Computed values

Compound & Symmetry & Case & Method & Result \\
\hline
LaSiO3F & P-62c & at 300 K & r2SCAN & phonon frequency below which 50% of the heat is carried for a grain size of 100 nm 61 1/cm; phonon frequency below which 90% of the heat is carried for a grain size of 100 nm 293 1/cm \\
Hf₂Sb₃ & P4/nmm, tetragonal & - & r2SCAN+rVV10 & cell volume per atom 24 Å³ per atom \\
Sn₂PbAgBr₈ & P2/m, monoclinic & - & r2SCAN+rVV10 & cell volume per atom 33 Å³ per atom \\
ZnCaPF & P4/nmm, tetragonal & - & r2SCAN & C11 165 GPa; C12 25.9 GPa; C13 40.4 GPa; C33 107 GPa; C44 32.4 GPa; C66 27.0 GPa \\